formula & space group & method & result \\
\hline
Nb2NiP & P21/m & r²SCAN & imaginary part of the interband dielectric function at 3 eV 19; imaginary part of the interband dielectric function at 5 eV 13 \\
BPt$_{4}$Sr & P6/mmm & r²SCAN & imaginary part of the interband dielectric function at 0.5 eV 45; imaginary part of the interband dielectric function at 0.75 eV 38; imaginary part of the interband dielectric function at 1 eV 32; imaginary part of the interband dielectric function at 1.25 eV 37; imaginary part of the interband dielectric function at 1.5 eV 28; imaginary part of the interband dielectric function at 2 eV 21 \\